Calculated properties

Formula	Space group	Method	Remark	Result
CdHg3Se4	R3m	vdW-DF3-opt1	-	cell volume V (hexagonal axes, 24 atoms) 700.3 Å³; volume per atom 29.18 Å³
Se5Zr3	P-1	r2SCAN+rVV10	-	cell volume V 771.2 Å³; number of formula units Z 4
carbon dioxide (CO2)	Pa-3	r2SCAN+rVV10	-	cell volume V (12 atoms) 161.9 Å³; volume per atom 13.49 Å³
B2Be3Ni2	C2/c	GGA-PBE	-	cell volume V (Z = 4) 219.5 Å³
HfO3Zn	R3c	PET-OMat-S (machine-learned potential)	-	cell volume V (hexagonal axes, Z = 6) 356.0 Å³
PdZn3	I4/mmm	N12	-	cell volume V 111.8 Å³; number of atoms in the cell 8
MoPt3Zn2	P4/mmm	GGA-PBEsol	-	cell volume V (Z = 1) 85.85 Å³
GeTe	P63mc	rev-vdW-DF2	-	cell volume V 136.8 Å³; number of formula units Z 2; volume per atom 34.20 Å³
SmAuAs2	Pnma	r2SCAN meta-GGA	-	cell volume V 342.1 Å³; number of formula units Z 4
MgO6Zn5	P-3m1	mBEEF	doubtful: the cell isn't fully relaxed	cell volume V 118.1 Å³; number of atoms in the cell 12; volume per atom 9.838 Å³
CdHgTe2	R3m	r2SCAN+rVV10	-	cell volume V (hexagonal axes) 416.0 Å³; number of formula units Z 3
thallium indium disulfide-III	-	SevenNet-0 (machine-learned potential)	-	cell volume V 198.3 Å³; number of formula units Z 2
Co4NbTi	P4122	PET-OMat-S (machine-learned potential)	-	cell volume V 298.6 Å³; number of atoms in the cell 24; volume per atom 12.44 Å³
Al3Ni2PdRh3Zn3	Imm2	MACE-MPA-0 (machine-learned potential)	-	cell volume V 320.2 Å³; number of formula units Z 2
In2O2Te	I4/mmm	r2SCAN meta-GGA	-	cell volume V 177.5 Å³; number of formula units Z 2
Nb2Pt3	Fmmm	r2SCAN meta-GGA	-	cell volume V (20 atoms) 320.4 Å³
graphite (carbon)	P63/mmc	r2SCAN+rVV10	-	cell volume V 34.96 Å³; number of atoms in the cell 4
BaSrTe2	P4/mmm	GGA-PBEsol	-	cell volume V 156.8 Å³; number of formula units Z 1; volume per atom 39.20 Å³
CuBTe2	I-42d	r2SCAN+rVV10	-	cell volume V (16 atoms) 341.8 Å³
Han purple (BaCuSi2O6)	Pmmm	r2SCAN meta-GGA	-	cell volume V (10 atoms) 99.00 Å³
NiTi2V2Zn	I-4m2	r2SCAN meta-GGA	-	cell volume V 337.3 Å³; number of atoms in the cell 24; volume per atom 14.05 Å³
CV2	P-3m1	HSE06 hybrid DFT	-	cell volume V 31.44 Å³; number of formula units Z 1
C3Ge3Sn2	P-6m2	rev-vdW-DF2	-	cell volume V (Z = 1) 172.4 Å³
TiSnTe	P4/nmm	PET-OMat-S (machine-learned potential)	-	cell volume V (6 atoms) 137.3 Å³